First-principles data

According to r2SCAN+rVV10, CsInP2S7 in #5 has an electron mass (along b) of 1.3 m_e, an electron mass (along a) of 1.7 m_e and an electron mass (normal to the ab plane) of 3.1 m_e.
At the r²SCAN level, KEuGe2O6 in C2/c shows an electron mass (along b) of 36 m_e.
At the r²SCAN level, ZnSO4 (zinc sulphate) in #31 shows an electron mass (along a) of 0.44 m_e, an electron mass (along c) of 0.47 m_e and an electron mass (along b) of 0.47 m_e.
At the r²SCAN level, Sr2Np2O7 in #11 shows an electron mass (along b) of 32 m_e.
According to r2SCAN+U, BiZnCoO5 in P21/c has an electron mass (along b) of 0.37 m_e, an electron mass (at 23° from [101]) of 0.45 m_e and an electron mass (at 5° from [10−1]) of 0.70 m_e.
According to r2SCAN+rVV10, Rb2CuMnSe4 in #70 has an electron mass (along c) of 0.63 m_e, an electron mass (along b) of 1.0 m_e and an electron mass (along a) of 1.3 m_e.
At the r²SCAN level, CuMg2InS4 in #121 shows an electron mass (in the ab plane) of 0.23 m_e and an electron mass (along c) of 0.28 m_e.
At the r2SCAN+rVV10 level, CsCdPdBr6 in #5 shows an electron mass (along b) of 3.0 m_e, an electron mass (at 2° from [101]) of 3.8 m_e and an electron mass (at 10° from [10−1]) of 20 m_e.
At the r2SCAN+rVV10 level, ZrSnO3 in #148 shows an electron mass (in the ab plane) of 1.2 m_e and an electron mass (along c) of 1.8 m_e.
At the r²SCAN level, ordered Sr0.25Ca0.75S in #65 shows an electron mass (along b) of 0.43 m_e, an electron mass (along a) of 0.46 m_e and an electron mass (along c) of 0.46 m_e.
According to r2SCAN+U, K2Co(OH)6 in #148 has an electron mass (in the ab plane) of 39 m_e.
At the r2SCAN+rVV10 level, C3H5CdCl3N2 in #15 shows an electron mass (along b) of 2.2 m_e, an electron mass (at 18° from c) of 15 m_e and an electron mass (at 18° from the normal to the bc plane) of 35 m_e.